Simulation summary

r2SCAN run on Sr8RhSi2O14 (C2, no. 5) finished: second-order elastic constant C46 = 1.7 GPa
r2SCAN run on Ti3Mn8Ga (Cm, no. 8) finished: second-order elastic constant C44 = 65.1 GPa, second-order elastic constant C55 = 67.0 GPa, second-order elastic constant C66 = 78.8 GPa, second-order elastic constant C15 = -3.0 GPa, second-order elastic constant C25 = 0.4 GPa, second-order elastic constant C35 = 2.9 GPa
r2SCAN run on Mg14HfZr (Pm, no. 6) finished: second-order elastic constant C11 = 102 GPa, second-order elastic constant C12 = 19.0 GPa, second-order elastic constant C13 = 17.0 GPa, second-order elastic constant C22 = 96.1 GPa, second-order elastic constant C23 = 26.3 GPa, second-order elastic constant C33 = 96.3 GPa
r2SCAN run on MoRhP (Pnma, no. 62) finished: second-order elastic constant C11 = 329 GPa, second-order elastic constant C12 = 181 GPa, second-order elastic constant C13 = 227 GPa, second-order elastic constant C22 = 402 GPa, second-order elastic constant C23 = 150 GPa, second-order elastic constant C33 = 449 GPa
r2SCAN run on TiFeNiAl (F-43m, no. 216) finished: second-order elastic constant C11 = 267 GPa, second-order elastic constant C12 = 116 GPa, second-order elastic constant C44 = 119 GPa
r2SCAN run on Ag2Zn2Al (C2/c, no. 15) finished: second-order elastic constant C11 = 180 GPa, second-order elastic constant C12 = 76.0 GPa, second-order elastic constant C13 = 76.5 GPa, second-order elastic constant C22 = 158 GPa, second-order elastic constant C23 = 71.7 GPa, second-order elastic constant C33 = 157 GPa
r²SCAN+rVV10 run on La4Bi2AsSe (P2/m, no. 10) finished: second-order elastic constant C46 = 19.7 GPa
r²SCAN+rVV10 run on C10H3Br2Cl2IN2 (P1, no. 1) finished: second-order elastic constant C11 = 16.3 GPa, second-order elastic constant C12 = 8.5 GPa, second-order elastic constant C13 = 4.9 GPa, second-order elastic constant C22 = 20.9 GPa, second-order elastic constant C23 = 8.2 GPa, second-order elastic constant C33 = 18.0 GPa
r2SCAN run on Ti4VRu3 (Pmmm) finished: second-order elastic constant C11 = 376 GPa, second-order elastic constant C12 = 107 GPa, second-order elastic constant C13 = 105 GPa, second-order elastic constant C22 = 320 GPa, second-order elastic constant C23 = 155 GPa, second-order elastic constant C33 = 335 GPa
r²SCAN+U run on Mn3FeCr2(PO4)6 (P1) finished: second-order elastic constant C44 = 53.1 GPa, second-order elastic constant C55 = 41.9 GPa, second-order elastic constant C66 = 56.2 GPa, second-order elastic constant C14 = -8.4 GPa, second-order elastic constant C15 = -6.9 GPa, second-order elastic constant C16 = -3.7 GPa
r2SCAN run on Ca3Ga2Ge2 (C2/m) finished: second-order elastic constant C44 = 37.4 GPa, second-order elastic constant C55 = 38.7 GPa, second-order elastic constant C66 = 32.3 GPa, second-order elastic constant C15 = 5.1 GPa, second-order elastic constant C25 = -1.4 GPa, second-order elastic constant C35 = 24.8 GPa
r2SCAN run on LaYS3 (Pnma, no. 62) finished: second-order elastic constant C44 = 42.5 GPa, second-order elastic constant C55 = 40.6 GPa, second-order elastic constant C66 = 51.1 GPa
r²SCAN+U run on La2ZnNiO6 (R-3, no. 148) finished: second-order elastic constant C11 = 250 GPa, second-order elastic constant C12 = 141 GPa, second-order elastic constant C13 = 125 GPa, second-order elastic constant C33 = 292 GPa, second-order elastic constant C44 = 72.2 GPa, second-order elastic constant C14 = 10.1 GPa
r²SCAN+rVV10 run on Hg3H2As2O8 (C2/c, no. 15) finished: second-order elastic constant C44 = 11.3 GPa, second-order elastic constant C55 = 18.7 GPa, second-order elastic constant C66 = 19.3 GPa, second-order elastic constant C15 = 0.5 GPa, second-order elastic constant C25 = 2.3 GPa, second-order elastic constant C35 = -15.0 GPa
r2SCAN run on MgHfRh2 (P4/mmm, no. 123) finished: second-order elastic constant C11 = 253 GPa, second-order elastic constant C12 = 143 GPa, second-order elastic constant C13 = 86.1 GPa, second-order elastic constant C33 = 248 GPa, second-order elastic constant C44 = 67.9 GPa, second-order elastic constant C66 = 86.1 GPa
r2SCAN run on monoclinic Gd2SiO5 finished: second-order elastic constant C44 = 81.4 GPa, second-order elastic constant C55 = 70.4 GPa, second-order elastic constant C66 = 78.8 GPa, second-order elastic constant C15 = -1.1 GPa, second-order elastic constant C25 = 13.9 GPa, second-order elastic constant C35 = -10.3 GPa
r²SCAN+rVV10 run on CaIn4SnS8 (R3m, no. 160) finished: second-order elastic constant C11 = 85.9 GPa, second-order elastic constant C12 = 54.1 GPa, second-order elastic constant C13 = 53.3 GPa, second-order elastic constant C33 = 78.5 GPa, second-order elastic constant C44 = 8.0 GPa, second-order elastic constant C14 = 7.0 GPa
r²SCAN+rVV10 run on C14H32N2O8P2 (P-1, no. 2) finished: second-order elastic constant C11 = 20.1 GPa, second-order elastic constant C12 = 9.0 GPa, second-order elastic constant C13 = 8.7 GPa, second-order elastic constant C22 = 26.9 GPa, second-order elastic constant C23 = 6.4 GPa, second-order elastic constant C33 = 15.5 GPa
r2SCAN run on Sc3Cu2Zn7 (R-3m, no. 166) finished: second-order elastic constant C11 = 166 GPa, second-order elastic constant C12 = 65.3 GPa, second-order elastic constant C13 = 63.7 GPa, second-order elastic constant C33 = 190 GPa, second-order elastic constant C44 = 53.4 GPa, second-order elastic constant C14 = 1.2 GPa
r2SCAN run on Y4InAl3 (P4/mmm, no. 123) finished: second-order elastic constant C11 = 84.1 GPa, second-order elastic constant C12 = 55.8 GPa, second-order elastic constant C13 = 56.0 GPa, second-order elastic constant C33 = 81.6 GPa, second-order elastic constant C44 = 63.9 GPa, second-order elastic constant C66 = 64.6 GPa
r²SCAN+rVV10 run on K4InCl5 (C2/m, no. 12) finished: second-order elastic constant C44 = 7.8 GPa, second-order elastic constant C55 = 12.6 GPa, second-order elastic constant C66 = 18.8 GPa, second-order elastic constant C15 = -3.3 GPa, second-order elastic constant C25 = -6.8 GPa, second-order elastic constant C35 = 9.7 GPa
r2SCAN run on GdCr2Si2 (I4/mmm, no. 139) finished: second-order elastic constant C11 = 154 GPa, second-order elastic constant C12 = 70.0 GPa, second-order elastic constant C13 = 57.8 GPa, second-order elastic constant C33 = 213 GPa, second-order elastic constant C44 = 89.7 GPa, second-order elastic constant C66 = 73.2 GPa
r2SCAN run on La2Mo2Si2C (C2/m, no. 12) finished: second-order elastic constant C46 = 6.2 GPa
r2SCAN run on ScMg5Ag6 (Immm) finished: second-order elastic constant C11 = 132 GPa, second-order elastic constant C12 = 59.2 GPa, second-order elastic constant C13 = 23.1 GPa, second-order elastic constant C22 = 94.2 GPa, second-order elastic constant C23 = 64.2 GPa, second-order elastic constant C33 = 131 GPa